First-principles data

When electrons in LiAlP2S6 in C2/c is calculated with r²SCAN + spin-orbit coupling, the highest power factor over relaxation time (300 K) is 17 ×10¹⁰ W/(m K² s), the highest power factor over relaxation time (600 K) is 31 ×10¹⁰ W/(m K² s) and the highest power factor over relaxation time (900 K) is 42 ×10¹⁰ W/(m K² s). We ran r²SCAN+rVV10 on Ba6Sb2PN in P21/c and found that its field gradient Vzz (Sb) is -4.20 ×10²¹ V/m², its field gradient's asymmetry (Sb) is 0.87, its quadrupole coupling size (Sb) is 55.2 MHz, its highest NQR line (Sb) is 14.9 MHz, its field gradient Vzz (P) is 0.98 ×10²¹ V/m² and its field gradient's asymmetry (P) is 0.55. When Cu2NiSiO4 in P2/m (+0.8% [001] uniaxial strain) is calculated with MACE-MPA-0 (machine-learned potential), the lowest optical phonon at the zone centre (negative if imaginary) is 98.76 cm⁻¹. When CuSi in Immm is calculated with DFT (r2SCAN), the permittivity at 633 nm (ε1) is -5.6 and the permittivity at 633 nm (ε2) is 19. We ran hybrid DFT (HSE06) on a vacancy of Sn next to a vacancy of Sn in alpha-SnO in P4/nmm (remark: the host may rearrange around v_Sn–v_Sn(-2); v_Sn–v_Sn(-4) may not be converged) and found that its transition level above valence band (-2/-4) is 0.31 eV and its transition level below conduction band (-2/-4) is 0.30 eV. We ran DFT (r2SCAN) on Ca4Zn3Ge in R-3m and found that its permittivity at 633 nm (ε1) is -5.7 and its permittivity at 633 nm (ε2) is 13. When conduction electrons in chalcopyrite cadmium silicon phosphide is calculated with HSE06 + spin-orbit coupling, the highest power factor over relaxation time (300 K) is 7.9 ×10¹⁰ W/(m K² s), the highest power factor over relaxation time (600 K) is 25 ×10¹⁰ W/(m K² s) and the highest power factor over relaxation time (900 K) is 50 ×10¹⁰ W/(m K² s). When Cu2HgIn2S5 in Cm is calculated with hybrid DFT (HSE06), the formation energy is -0.55 eV per atom. We ran r²SCAN+rVV10 with HSE06 band edges on Se vacancy in W7MoSe16 in P-6m2 (site 6n at 0.5 0.5 0.37, in the growth that favours it most) and found that its formation energy with Fermi level in mid gap is 2.12 eV. We ran DFT (r2SCAN) on Cu2CoO3 in Pmmn and found that its Neel temperature is 179 K, its mean field temperature is 371 K, its Curie Weiss temperature is -179 K, its magnon bandwidth is 347 meV and its fastest magnon speed is 50 km/s. When Mn2GaCr3Se8 in R-3m is calculated with r²SCAN shifted to the HSE06 gap, the refractive index at long wavelengths is 3.04, the electronic permittivity is 9.23, the refractive index at 589 nm is 3.82, the birefringence at long wavelengths is 0.043, the birefringence at 589 nm is 0.152 and the onset of direct absorption at 1 per μm is 1.16 eV. When double perovskite Ba2ZnMoO6 is calculated with DFT (r2SCAN), the formation energy is -2.59 eV per atom. Measurements on Ca2SnS4 (orthorhombic, Pnma) find a density of 2.9256 g/cm³ (calculated from X-ray cell). When Ca2SnS4 in Pbam is calculated with DFT (r2SCAN), the energy above hull is 20 meV/atom, the cohesive energy is 4.35 eV/atom, the density is 3.39 g/cm³ and the formation energy with spin-orbit coupling is -1.594 eV/atom. When Ba4InSbO8 in Cmmm is calculated with DFT (r2SCAN), the electron density of states mass is 0.42 m_e, the effective density of conduction states at 300 K is 6.8e+18 per cm³, the distance to the next conduction band is 1.11 eV, the hole mass is 2.7 m_e, the hole density of states mass is 6.3 m_e and the effective density of valence states at 300 K is 4e+20 per cm³. When LaPd in P21/m is calculated with MACE-MPA-0 (machine-learned potential), the bulk modulus is 60 GPa. We ran r²SCAN+rVV10 on C18H20CuN6O8 in P-1 and found that its Curie Weiss temperature is -0.51 K. When Pm-3m Ca3BiN(110) on Fm-3m Na2Te(110) is calculated with r²SCAN+rVV10, the work of separation is 0.583 J/m², the shortest distance across is 3.09 Å and the interface dipole is -0.640 eV. We ran r²SCAN+rVV10 on Cu2CdSnTe4(001) with a Ni3S2(10-11) overlayer and found that its shortest distance across is 2.33 Å and its interface dipole is 0.02 eV. When Al31SiO48 in R3 is calculated with DFT (r2SCAN), the magnetic moment is 0.00 μB per atom. We ran DFT (r2SCAN) on V2Pd8Pt in C2/m and found that its states at the Fermi level per eV per atom of its element (V 3d) is 1.33, its states at the Fermi level per eV per atom of its element (Pd 4d) is 0.48 and its states at the Fermi level per eV per atom of its element (Pt 5d) is 0.85. We ran DFT (r2SCAN) on Nd2PdGa12 in P4/nbm and found that its shear modulus is 46.3 GPa, its Young's modulus is 116 GPa, its Poisson ratio is 0.26, its density is 7.17 g/cm³, its hydrostatic bulk modulus is 78.8 GPa and its universal anisotropy index is 0.19. When Ni9Pt2Sb in P4/mmm is calculated with DFT (r2SCAN), the site moments (Pt) is 0.29 μB. We ran DFT (r2SCAN) on Sc6As5S in C2/m (remark: metallic, and in good metals electrons carry most of the heat) and found that its electronic thermal conductivity by Wiedemann Franz at 300 K is 45 W/(m K), its bulk over shear modulus is 1.44, its longitudinal sound speed is 6.22 km/s, its transverse sound speed is 3.74 km/s, its mean sound speed is 4.13 km/s, its Debye temperature is 453 K and its minimum lattice thermal conductivity is 1.0 W/(m K). We ran DFT (r2SCAN) on Li2TaVSe4 in P-6m2 and found that its sizes of spin moments (with spin-orbit coupling, V) is 1.64 μB.